DFT results

Within r2SCAN+rVV10 with HSE06 band edges, R-3m RbLuO2(0001) on P-3m1 BaMg2As2(0001) is found to have a valence band offset ΔEv (positive if lower in the substrate) of 0.81 eV and a conduction band offset ΔEc (positive if lower in the substrate) of 4.41 eV.
Within DFT-r2SCAN, monoclinic Mo2Rh3Ir3 (Pm, #6) is found to have a real part of the dielectric constant at a wavelength of 633 nm of 11 and a dielectric loss factor ε″ at 633 nm wavelength of 49.
Ba3Ge2N2 (P21/m) was studied in HSE06+SOC, where its Seebeck coefficient along the most conductive principal axis at 300 K without doping equals -5 μV/K, its Seebeck coefficient along the most conductive principal axis at 600 K without doping equals -10 μV/K, its Seebeck coefficient along the most conductive principal axis at 900 K without doping equals -16 μV/K, its thermoelectric power of the undoped crystal along its second-best conducting axis at 300 K equals -1 μV/K, its thermoelectric power of the undoped crystal along its second-best conducting axis at 600 K equals -2 μV/K and its thermoelectric power of the undoped crystal along its second-best conducting axis at 900 K equals -5 μV/K.
Within r2SCAN+rVV10 with HSE06 band edges, the cubic ThO2(111)/cubic Si(111) heterojunction, lattice match 3 is found to have a valence band offset ΔEv (positive if lower in the substrate) of -3.43 eV and a conduction band offset ΔEc (positive if lower in the substrate) of 1.48 eV.
Within PBEsol+DMFT, linzhiite (iron disilicide) is found to have a calculated VBM–CBM gap of 0.00 eV. Measurements on FeSi2 (β, Cmce) find a band gap of 0.85 eV (direct).
CsCl-type barium telluride (-1.5% biaxial strain parallel to (001)) was studied in DFT-PBEsol, where its lowest zone-center optical phonon frequency (negative if imaginary) equals 77.47 cm^-1.
hexagonal Mn4FeZnN2 (P-6m2, #187) was studied in DFT-r2SCAN, where its electronic DOS at the Fermi energy equals 0.42 per eV per atom.
NiRuAs (P21/m) was studied in DFT-r2SCAN, where its n(Ni 3d) per atom summed over filled states equals 8.9, its mean energy of the filled nickel 3d states measured from the Fermi level equals -2.24 eV, its n(Ru 4d) per atom summed over filled states equals 7.4, its mean energy of the filled ruthenium 4d states measured from the Fermi level equals -2.47 eV, its n(As 4s) per atom summed over filled states equals 1.5 and its mean energy of the filled arsenic 4s states measured from the Fermi level equals -13.04 eV.
monoclinic Cs2La6N2Te7 (C2/m, #12) was studied in r2SCAN+rVV10, where its cell volume per atom equals 37.3 A^3/atom.
Cl on O's site in AlTaO4 (I41md) (site 8b at 0 0.2 0.25, in the growth that favours it most) was studied in r2SCAN with HSE06 band edges (remark: further charges may be stable), where its E_form (EF at midgap) equals 1.04 eV.
Within DFT-r2SCAN, Zr6RuPd (I4/mmm) is found to have a bare conduction-electron plasma energy Ep of 3.82 eV, a lowest bare plasma energy over all polarisations of 3.41 eV, a position of the lowest plasmon resonance of 10.43 eV, a plasmonic figure of merit −ε′/ε″ at 633 nm of 0.31, a total solar absorptance of an opaque surface of 37 % and a T_lum (film thickness 10 nm) of 21 %.
Within r2SCAN+rVV10, hexagonal Pt2GaSb (P-6m2, #187) is found to have a bulk modulus B0 of 159 GPa.
Within r2SCAN+rVV10, monoclinic La6Ir2Se3S (C2/m, #12) is found to have an average QTAIM atomic volume of La of 22.5 Å^3, an average QTAIM atomic volume of Ir of 32.9 Å^3, an average QTAIM atomic volume of Se of 33.7 Å^3 and an average QTAIM atomic volume of S of 29.3 Å^3.
Within DFT-r2SCAN, orthorhombic Y6InAl2 (Immm, #71) is found to have a plasma frequency of 1.31 eV, a root-mean-square Fermi velocity of 1.87 ×10⁵ m/s, a ρ0λ product of 58.2 ×10⁻¹⁶ Ω m², a minimum plasma frequency of 1.28 eV, a largest intraband plasma frequency of 1.35 eV and a best-axis ρλ of 54.9 ×10⁻¹⁶ Ω m².
Within DFT-HSE06, monoclinic Cs3Ce2AgS6 (C2/m, #12) is found to have a calculated VBM–CBM gap of 1.82 eV.
Within DFT-r2SCAN, Tl2OsCl2F4 (C2/m) is found to have an electron DOS effective mass of 14 m₀, a conduction-band effective DOS at 300 K of 1.3e+21 cm⁻³, an energy of the next same-spin conduction band above the lowest conduction band of 0.00 eV, a hole effective mass mp* of 48 m₀, a hole density-of-states effective mass of 13 m₀ and a NV (300 K) of 1.2e+21 cm⁻³.